DFT results

BaNb4O5F (P4/mmm) by r2SCAN meta-GGA → CIELAB lightness L* 71, redness (a*) -11, CIELAB b* 13, CIE 1976 a,b chroma 17
NbNi4Cu (F-43m) by r2SCAN meta-GGA → CIELAB lightness L* 80, redness (a*) 3, CIELAB b* -1, CIE 1976 a,b chroma 4